{"formula": "cubic PbTe (100)/hexagonal MoS₂ (0001) heterostructure", "xc": "r2SCAN+rVV10 with HSE06 band edges", "valence-band edge of PbTe above that of MoS₂ [eV]": 0.829, "conduction-band edge of PbTe above that of MoS₂ [eV]": -0.232}
{"formula": "Pnma Sr2Si(001) on Fm-3m GeTe(100)", "xc": "r2SCAN+rVV10 with HSE06 band edges", "valence-band edge of Sr₂Si above that of GeTe [eV]": -0.17, "conduction-band edge of Sr₂Si above that of GeTe [eV]": 0.34}
{"formula": "cubic GaP (111)B/trigonal SnS₂ (0001) heterostructure", "xc": "r2SCAN+rVV10 with HSE06 band edges", "valence-band edge of GaP above that of SnS₂ [eV]": 1.60, "conduction-band edge of GaP above that of SnS₂ [eV]": 1.53}
{"formula": "P4/nmm CaHBr(001) on Fm-3m K2Pt(110), fit 2", "xc": "r2SCAN+rVV10 with HSE06 band edges", "valence-band edge of CaHBr above that of K₂Pt [eV]": -3.59, "conduction-band edge of CaHBr above that of K₂Pt [eV]": -0.260}